First-principles data

Calculations on AlOF in Pmn21 with r²SCAN yield a magnetic moment of 0.00 μB per atom.

Calculations on RuInBa2O6 in Fm-3m with r²SCAN yield a magnetic moment of 0.00 μB per atom.

Calculations on Ni6GaGe in Fm-3m with r²SCAN yield a magnetic moment of 0.16 μB per atom.

With r2SCAN+U, we obtain for CuBi2CaBa2F14 in C2/c a magnetic moment of 0.05 μB per atom.

Calculations on TbYCuInC in Pmmm (1 + 1 superlattice) with PBEsol yield a magnetic moment of 1.23 μB per atom.

Calculations on In2Hf5H4 in I4/mmm with r²SCAN yield a magnetic moment of 0.00 μB per atom.

With r2SCAN+U, we obtain for YbCeSi2O7 in C2 a magnetic moment of 0.00 μB per atom.

Calculations on La3NiO4 in P-3m1 with r²SCAN (remark: the magnetic order is undecided) yield a magnetic moment of 0.02 μB per atom.